First-principles data

## MoF3 (molybdenum fluoride) (R-3c, #167)
r2SCAN+U results
Mo c-axis RMS displacement at 298 K: 0.094 angstrom
rms vibrational amplitude of molybdenum in a direction perpendicular to c at 298 K: 0.106 angstrom
F c-axis RMS displacement at 298 K: 0.136 angstrom
rms vibrational amplitude of fluorine in a direction perpendicular to c at 298 K: 0.134 angstrom

## Bi3InMo2O12 (bismuth indium molybdenum oxide) (C2/c, #15)
r²SCAN results
√⟨u_a²⟩ of Bi at 298 K: 0.085 angstrom
root mean square displacement (RMSD) of Bi along the crystallographic b axis at 298 K: 0.088 angstrom
Bi c-axis RMS displacement at 298 K: 0.087 angstrom
√⟨u_a²⟩ of In at 298 K: 0.080 angstrom
root mean square displacement (RMSD) of In along the crystallographic b axis at 298 K: 0.088 angstrom
In c-axis RMS displacement at 298 K: 0.069 angstrom

## BaNd2CoS5 (barium neodymium cobalt sulfide) (I4/mcm, #140)
r²SCAN results
S c-axis RMS displacement at 298 K: 0.099 angstrom
rms vibrational amplitude of sulfur in a direction perpendicular to c at 298 K: 0.102 angstrom

## Ba2SrI6 (barium strontium iodide) (P-62m, #189)
r2SCAN+rVV10 results
Ba c-axis RMS displacement at 298 K: 0.139 angstrom
rms vibrational amplitude of barium in a direction perpendicular to c at 298 K: 0.129 angstrom
Sr c-axis RMS displacement at 298 K: 0.118 angstrom
rms vibrational amplitude of strontium in a direction perpendicular to c at 298 K: 0.168 angstrom
I c-axis RMS displacement at 298 K: 0.146 angstrom
rms vibrational amplitude of iodine in a direction perpendicular to c at 298 K: 0.138 angstrom

## SrH4P2O6 (P-1)
r2SCAN+rVV10 results
√⟨u_a²⟩ of Sr at 298 K: 0.096 angstrom
root mean square displacement (RMSD) of Sr along the crystallographic b axis at 298 K: 0.086 angstrom
Sr c-axis RMS displacement at 298 K: 0.126 angstrom
√⟨u_a²⟩ of H at 298 K: 0.182 angstrom
root mean square displacement (RMSD) of H along the crystallographic b axis at 298 K: 0.177 angstrom
H c-axis RMS displacement at 298 K: 0.175 angstrom

## Al1 Ca1 H1 Si1 (P3m1, #156)
r²SCAN results
Ca c-axis RMS displacement at 298 K: 0.110 angstrom
rms vibrational amplitude of calcium in a direction perpendicular to c at 298 K: 0.104 angstrom
Al c-axis RMS displacement at 298 K: 0.097 angstrom
rms vibrational amplitude of aluminum in a direction perpendicular to c at 298 K: 0.084 angstrom
Si c-axis RMS displacement at 298 K: 0.117 angstrom
rms vibrational amplitude of silicon in a direction perpendicular to c at 298 K: 0.080 angstrom

## As2 Ni2 O8 Sr1 (R-3, #148)
r2SCAN+U results
O c-axis RMS displacement at 298 K: 0.100 angstrom
rms vibrational amplitude of oxygen in a direction perpendicular to c at 298 K: 0.091 angstrom

## H1 I1 Sr1 (P4/nmm, #129)
r2SCAN+rVV10 results
Sr c-axis RMS displacement at 298 K: 0.154 angstrom
rms vibrational amplitude of strontium in a direction perpendicular to c at 298 K: 0.100 angstrom
H c-axis RMS displacement at 298 K: 0.180 angstrom
rms vibrational amplitude of hydrogen in a direction perpendicular to c at 298 K: 0.162 angstrom
I c-axis RMS displacement at 298 K: 0.143 angstrom
rms vibrational amplitude of iodine in a direction perpendicular to c at 298 K: 0.117 angstrom

## rhombohedral Ni3C
r²SCAN results
Ni c-axis RMS displacement at 298 K: 0.077 angstrom
rms vibrational amplitude of nickel in a direction perpendicular to c at 298 K: 0.075 angstrom
C c-axis RMS displacement at 298 K: 0.071 angstrom
rms vibrational amplitude of carbon in a direction perpendicular to c at 298 K: 0.073 angstrom

## Ca(N3)2·2H2O (P21/c, #14)
r2SCAN+rVV10 results
√⟨u_a²⟩ of N at 298 K: 0.111 angstrom
root mean square displacement (RMSD) of N along the crystallographic b axis at 298 K: 0.124 angstrom
N c-axis RMS displacement at 298 K: 0.141 angstrom
√⟨u_a²⟩ of H at 298 K: 0.160 angstrom
root mean square displacement (RMSD) of H along the crystallographic b axis at 298 K: 0.169 angstrom
H c-axis RMS displacement at 298 K: 0.164 angstrom

## Cs2TiF6 (P-3m1)
r²SCAN results
Cs c-axis RMS displacement at 298 K: 0.156 angstrom
rms vibrational amplitude of cesium in a direction perpendicular to c at 298 K: 0.135 angstrom
Ti c-axis RMS displacement at 298 K: 0.132 angstrom
rms vibrational amplitude of titanium in a direction perpendicular to c at 298 K: 0.113 angstrom
F c-axis RMS displacement at 298 K: 0.170 angstrom
rms vibrational amplitude of fluorine in a direction perpendicular to c at 298 K: 0.154 angstrom

## In6Se3S2 (R-3m)
r2SCAN+rVV10 results
In c-axis RMS displacement at 298 K: 0.147 angstrom
rms vibrational amplitude of indium in a direction perpendicular to c at 298 K: 0.131 angstrom
Se c-axis RMS displacement at 298 K: 0.115 angstrom
rms vibrational amplitude of selenium in a direction perpendicular to c at 298 K: 0.105 angstrom
S c-axis RMS displacement at 298 K: 0.149 angstrom
rms vibrational amplitude of sulfur in a direction perpendicular to c at 298 K: 0.115 angstrom

## Ag6 O8 S1 Si1 (I41/amd, #141)
r²SCAN results
Ag c-axis RMS displacement at 298 K: 0.112 angstrom
rms vibrational amplitude of silver in a direction perpendicular to c at 298 K: 0.114 angstrom
Si c-axis RMS displacement at 298 K: 0.085 angstrom
rms vibrational amplitude of silicon in a direction perpendicular to c at 298 K: 0.085 angstrom
S c-axis RMS displacement at 298 K: 0.095 angstrom
rms vibrational amplitude of sulfur in a direction perpendicular to c at 298 K: 0.090 angstrom

## K3Pt2O4 (Cmcm)
r²SCAN results
√⟨u_a²⟩ of O at 298 K: 0.094 angstrom
root mean square displacement (RMSD) of O along the crystallographic b axis at 298 K: 0.144 angstrom
O c-axis RMS displacement at 298 K: 0.102 angstrom

## As1 Be1 P1 Sn1 (Cc, #9)
r²SCAN results
√⟨u_a²⟩ of Be at 298 K: 0.095 angstrom
root mean square displacement (RMSD) of Be along the crystallographic b axis at 298 K: 0.096 angstrom
Be c-axis RMS displacement at 298 K: 0.093 angstrom
√⟨u_a²⟩ of Sn at 298 K: 0.083 angstrom
root mean square displacement (RMSD) of Sn along the crystallographic b axis at 298 K: 0.084 angstrom
Sn c-axis RMS displacement at 298 K: 0.084 angstrom

## Be2 H2 P1 Rb1 (Cmcm, #63)
r²SCAN results
√⟨u_a²⟩ of Rb at 298 K: 0.152 angstrom
root mean square displacement (RMSD) of Rb along the crystallographic b axis at 298 K: 0.139 angstrom
Rb c-axis RMS displacement at 298 K: 0.148 angstrom
√⟨u_a²⟩ of Be at 298 K: 0.117 angstrom
root mean square displacement (RMSD) of Be along the crystallographic b axis at 298 K: 0.135 angstrom
Be c-axis RMS displacement at 298 K: 0.099 angstrom

## O14 P4 Sr1 V2 (P-1, #2)
r2SCAN+U results
√⟨u_a²⟩ of Sr at 298 K: 0.154 angstrom
root mean square displacement (RMSD) of Sr along the crystallographic b axis at 298 K: 0.093 angstrom
Sr c-axis RMS displacement at 298 K: 0.121 angstrom
√⟨u_a²⟩ of V at 298 K: 0.067 angstrom
root mean square displacement (RMSD) of V along the crystallographic b axis at 298 K: 0.067 angstrom
V c-axis RMS displacement at 298 K: 0.069 angstrom

## SrLaCoO4 (strontium lanthanum cobalt oxide) (Cmcm, #63)
r2SCAN+U results
√⟨u_a²⟩ of Co at 298 K: 0.048 angstrom
root mean square displacement (RMSD) of Co along the crystallographic b axis at 298 K: 0.059 angstrom
Co c-axis RMS displacement at 298 K: 0.048 angstrom
√⟨u_a²⟩ of O at 298 K: 0.084 angstrom
root mean square displacement (RMSD) of O along the crystallographic b axis at 298 K: 0.088 angstrom
O c-axis RMS displacement at 298 K: 0.083 angstrom

## SrNiCoF6 (strontium nickel cobalt fluoride) (P-31c, #163)
r2SCAN+U results
F c-axis RMS displacement at 298 K: 0.136 angstrom
rms vibrational amplitude of fluorine in a direction perpendicular to c at 298 K: 0.121 angstrom

## ZrSiTe (P4/nmm)
r2SCAN+rVV10 results
Zr c-axis RMS displacement at 298 K: 0.076 angstrom
rms vibrational amplitude of zirconium in a direction perpendicular to c at 298 K: 0.065 angstrom
Si c-axis RMS displacement at 298 K: 0.080 angstrom
rms vibrational amplitude of silicon in a direction perpendicular to c at 298 K: 0.076 angstrom
Te c-axis RMS displacement at 298 K: 0.089 angstrom
rms vibrational amplitude of tellurium in a direction perpendicular to c at 298 K: 0.072 angstrom

## CsRb2TlCl4 (cesium rubidium thallium chloride) (P2/m, #10)
r2SCAN+rVV10 results
√⟨u_a²⟩ of Tl at 298 K: 0.192 angstrom
root mean square displacement (RMSD) of Tl along the crystallographic b axis at 298 K: 0.196 angstrom
Tl c-axis RMS displacement at 298 K: 0.199 angstrom
√⟨u_a²⟩ of Cl at 298 K: 0.199 angstrom
root mean square displacement (RMSD) of Cl along the crystallographic b axis at 298 K: 0.193 angstrom
Cl c-axis RMS displacement at 298 K: 0.200 angstrom

## calcite (CaCO3)
r²SCAN results
Ca c-axis RMS displacement at 298 K: 0.095 angstrom
rms vibrational amplitude of calcium in a direction perpendicular to c at 298 K: 0.098 angstrom
C c-axis RMS displacement at 298 K: 0.102 angstrom
rms vibrational amplitude of carbon in a direction perpendicular to c at 298 K: 0.089 angstrom
O c-axis RMS displacement at 298 K: 0.138 angstrom
rms vibrational amplitude of oxygen in a direction perpendicular to c at 298 K: 0.116 angstrom

## CaTiF5 (calcium titanium fluoride) (C2/c, #15)
r2SCAN+U results
√⟨u_a²⟩ of F at 298 K: 0.148 angstrom
root mean square displacement (RMSD) of F along the crystallographic b axis at 298 K: 0.137 angstrom
F c-axis RMS displacement at 298 K: 0.151 angstrom

## MgGa2Te4 (magnesium gallium telluride) (R-3m, #166)
r2SCAN+rVV10 results
Mg c-axis RMS displacement at 298 K: 0.167 angstrom
rms vibrational amplitude of magnesium in a direction perpendicular to c at 298 K: 0.160 angstrom
Ga c-axis RMS displacement at 298 K: 0.135 angstrom
rms vibrational amplitude of gallium in a direction perpendicular to c at 298 K: 0.123 angstrom
Te c-axis RMS displacement at 298 K: 0.129 angstrom
rms vibrational amplitude of tellurium in a direction perpendicular to c at 298 K: 0.132 angstrom